## tetragonal Pb2KBr5 [#140]
r2SCAN+rVV10 results
cell volume (Z = 4): 985.6 Å³
volume per atom: 30.80 Å³

## MgSn2ZnO4 [P4/nmm]
r2SCAN+D3(BJ) results
unit cell volume: 230.8 Å³
number of formula units Z: 2